[r2SCAN with spin–orbit coupling] CaCdPb (P-62m) (remark: The undoped crystal's own electrons and holes change the coefficient by 10 μV/K or more up to 10²⁰ per cm³ at 300 K, up to 10²¹ at 600 K and up to 10²¹ at 900 K, and the second set's often at heavier doping and lower temperature too. Those values, of which some even have their sign reversed, hang on the overlap, and on giving electrons and holes the same relaxation time. r2SCAN can close a real gap. HSE06 gives these bands no gap): intrinsic thermopower at 300 K = -28 uV/K, intrinsic thermopower at 600 K = -49 uV/K, intrinsic thermopower at 900 K = -59 uV/K
[r2SCAN with spin–orbit coupling] PdSb2 (Pa-3) (remark: The undoped crystal's own electrons and holes change the coefficient by 10 μV/K or more up to 10²¹ per cm³ at 300 K, up to 10²¹ at 600 K and up to 10²¹ at 900 K, and the second set's often at heavier doping and lower temperature too. Those values hang on the overlap, and on giving electrons and holes the same relaxation time. HSE06 gives these bands no gap): intrinsic thermopower at 300 K = 21 uV/K, intrinsic thermopower at 600 K = 28 uV/K, intrinsic thermopower at 900 K = 25 uV/K
[r2SCAN with spin–orbit coupling] Ag₃SiF₇ (Cm) (remark: The undoped crystal's own electrons and holes change the coefficient by 10 μV/K or more up to 10¹⁸ per cm³ at 900 K, and the second set's often at heavier doping and lower temperature too. Those values hang on the gap, and on giving electrons and holes the same relaxation time. r2SCAN usually makes a gap too narrow. HSE06 gives these bands a gap of 2.96 eV; The holes are so heavy that they may hop rather than move in bands, which the calculation assumes): intrinsic thermopower at 900 K = -841 uV/K
[HSE06 with spin–orbit coupling] KTiPSe5 (C2/m): intrinsic thermopower at 900 K = -127 uV/K